Computed values

r²SCAN+rVV10 gives Na2Cu2ZrS4 (space group C2/m) a cell volume V of 327.4 Å³ and a number of atoms in the cell of 18.
PBE predicts that CsHgBi (space group P3121) has a cell volume V (9 atoms) of 461.9 Å³.
PET-OMAD-S+D3(BJ) (machine-learned potential) gives W₄Se₇S (space group R3m) a cell volume V (hexagonal axes) of 667.3 Å³ and a number of formula units Z of 3.
EAM (force field) predicts that PtCu₅Al₄ (space group P3m1) has a cell volume V (Z = 1) of 139.8 Å³.